Calculated properties

Formula	Space group	System	Functional	Remark	Result
Fr2Ga2As2O7	Imm2	-	hybrid DFT (HSE06)	-	calculated least direct gap 4.88 eV; calculated band gap with spin-orbit coupling 4.81 eV; calculated least direct gap with spin-orbit coupling 4.86 eV
Fe4AlSi3	P4/mmm, no. 123	(100) in-plane biaxial strain of -1.6%	DFT (r2SCAN)	-	reflectance at 589 nm 45.22 %; refractive index at 589 nm 3.955; extinction coefficient at 589 nm 2.080; refractive index at 193 nm 3.196; extinction coefficient at 193 nm 1.774
IrPdPt	P3m1, no. 156	-	DFT (r2SCAN)	-	formation energy 0.07 eV/atom
Co3Si5(111)	C2/m, no. 12	nonmagnetic calculation	DFT (r2SCAN)	-	work function 4.97 eV
Ba2Mg(BO3)2	R-3m, no. 166	La-on-Ba substitution	DD-RSH-CAM	-	transition level above valence band (+1/0) 6.66 eV; transition level below conduction band (+1/0) 1.80 eV; transition level above valence band (0/-1) 7.09 eV; transition level below conduction band (0/-1) 1.38 eV
LaHfNi2Si2	P-3m1	-	DFT (r2SCAN)	-	elastic constant (C11) 247 GPa; elastic constant (C12) 72.3 GPa; elastic constant (C13) 76.6 GPa; elastic constant (C33) 183 GPa; elastic constant (C44) 62.5 GPa; elastic constant (C14) 15.0 GPa
Ba3InSe4Br	I4/mcm	F on Se's site, in the growth that favours it most	r²SCAN+rVV10 with HSE06 band edges	further charges may be stable	formation energy with Fermi level at valence band top (charge +1) -0.22 eV; formation energy with Fermi level at valence band top (charge 0) 1.71 eV; formation energy with Fermi level at valence band top (charge -1) 3.48 eV
Cr3Si-type V3Pt	-	(001) in-plane biaxial strain of +1.6%	MS-PBEl	-	density of states within about 0.2 eV of the Fermi level 1.359 states/eV per atom; energy relative to the unstrained cell 9.412 meV/atom; mean in-plane stress, positive in tension 6.778 GPa
Ca6Sn2NF	Fm-3m, no. 225	-	AMSET without the carriers' screening of phonons (r²SCAN's bands fitted to HSE06's, with spin-orbit coupling)	-	share of polar phonons in the pure crystal's scattering of holes at 600 K 98 %; ratio of the best axis's peak power factor with holes at 600 K by AMSET to the worst axis's at that doping 1.0; peak power factor with holes at 600 K by AMSET along the best axis 15.7 μW/(cm K²); conductivity with 10¹⁹ holes per cm³ at 600 K by AMSET 170 S/cm; mobility with 10¹⁹ holes per cm³ at 600 K by AMSET 106 cm²/(V s)
Nb2Mo3Se10	Cm, no. 8	(001) in-plane biaxial strain of -2.4%	r²SCAN+D3(BJ)	-	density of states within about 0.4 eV of the Fermi level 0.280 states/eV per atom; energy relative to the unstrained cell 9.793 meV/atom; mean in-plane stress, positive in tension -3.334 GPa
FrGaSeS	P-1, no. 2	-	r²SCAN+rVV10	-	mean Bader basin volume (Fr) 43.7 Å³; mean Bader basin volume (Ga) 13.1 Å³; mean Bader basin volume (Se) 39.6 Å³; mean Bader basin volume (S) 34.8 Å³
PdPt3	I4/mmm, no. 139	-	DFT (r2SCAN)	-	Curie temperature 215 K; mean field temperature 275 K; Curie Weiss temperature 275 K; magnon bandwidth 639 meV
ScNiAl2	Cmcm, no. 63	-	PET-OMAD-S (machine-learned potential)	-	shear modulus (Hill average) 57.88 GPa; Young's modulus (Hill average) 146.2 GPa; Poisson's ratio (Hill average) 0.263; longitudinal speed of sound in a polycrystal 6.553 km/s; transverse speed of sound in a polycrystal 3.715 km/s; elastic Debye temperature 492.2 K
La2Ir	Cmc21, no. 36	-	DFT (r2SCAN)	-	energy above hull 45 meV/atom; cohesive energy 5.63 eV/atom; density 8.88 g/cm³; formation energy with spin-orbit coupling -0.618 eV/atom
Y3Ni4B4N3	I4/mmm	-	DFT (r2SCAN)	-	volume 11.0 Å³/atom
Y6AlGaN2	Fm-3m, no. 225	applied [110]–[001] shear of +6.75%	DFT (PBEsol)	-	lowest optical phonon at the zone centre (negative if imaginary) 39.36 cm⁻¹
BaSi2As2	P42mc	-	r²SCAN+rVV10	-	volume 24.9 Å³/atom
CsHgF2	P4/nmm	-	DFT (r2SCAN)	-	formation energy -2.07 eV/atom
MgSc2F8	C2/m, no. 12	-	DFT (r2SCAN)	-	field gradient Vzz (Mg) -1.95 ×10²¹ V/m²; field gradient's asymmetry (Mg) 0.71; quadrupole coupling size (Mg) 9.37 MHz; highest NQR line (Mg) 2.60 MHz; field gradient Vzz (Sc) -4.67 ×10²¹ V/m²; field gradient's asymmetry (Sc) 0.47
Cu2BeSiTe4	I-42m, no. 121	Cu on the Be site, growth conditions most conducive to defect formation	r²SCAN+rVV10 with HSE06 band edges	-	formation energy with Fermi level in mid gap -0.29 eV
CrMo2Co6Zn3	Cmmm, no. 65	-	BLYP	-	calculated band gap 0.00 eV
ScSiNO2	Imma, no. 74	keeping the LuSiNO2 lattice	hybrid DFT (HSE06)	-	calculated band gap 2.73 eV
BaNpTcO6	P312, no. 149	-	DFT (r2SCAN)	-	energy above hull 53 meV/atom; cohesive energy 5.99 eV/atom; density 6.37 g/cm³; formation energy with spin-orbit coupling -2.723 eV/atom
Ba2BeP2	Ibam, no. 72	at 300 kelvin	r²SCAN+rVV10	-	lattice thermal conductivity 3.2 W/(m K); isotopically pure lattice thermal conductivity 3.2 W/(m K); lattice thermal conductivity in 100 nm grains 2.2 W/(m K); lattice thermal diffusivity 2.2 mm²/s; isochoric heat capacity 1.42 MJ/(m³ K); heat capacity weighted anharmonic linewidth percent of frequency 2.0
NiCr3(SO4)6(10-11)	R3, no. 146	top layer 2 O, then SO	DFT (r2SCAN)	-	work function 7.66 eV
Rb2CdF2Cl2	I4/mmm, no. 139	-	DFT (PBEsol)	-	calculated band gap 3.71 eV
KLiTeI6	P312, no. 149	-	r²SCAN+rVV10	-	volume 41.1 Å³/atom
CdAl2Te4	P-42m, no. 111	-	DFT (LDA)	-	lowest optical phonon at the zone centre (negative if imaginary) 49.59 cm⁻¹; mean electronic relative permittivity 8.620; long-wavelength refractive index (mean over directions) 2.936
film of AlN(11-20) on AlInN2(010) [wurtzite (10-10)]	-	-	r²SCAN+rVV10	-	work of separation 1.86 J/m²; shortest distance across 1.62 Å; interface dipole -0.16 eV
MgAl(HPO4)(PO4)·2H2O	P21, no. 4	-	DFT (r2SCAN)	-	mean phonon frequency (Mg) 318 cm-1; mean phonon frequency (Al) 481 cm-1; mean phonon frequency (H) 1670 cm-1; mean phonon frequency (P) 651 cm-1; mean phonon frequency (O) 500 cm-1
Ta5Nb4Ru	P4/mmm, no. 123	-	DFT (r2SCAN)	metallic, and in good metals electrons carry most of the heat	bulk over shear modulus 3.49; longitudinal sound speed 4.64 km/s; transverse sound speed 2.11 km/s; mean sound speed 2.38 km/s; Debye temperature 273 K; minimum lattice thermal conductivity 0.73 W/(m K)
amorphous B55Si28H17 at 1.849 g/cm³	-	-	r²SCAN+rVV10	a learned potential made the glass; this method failed its lab check; its conductivities tend to be low	Allen-Feldman thermal conductivity (600 K) 0.585 W/(m K)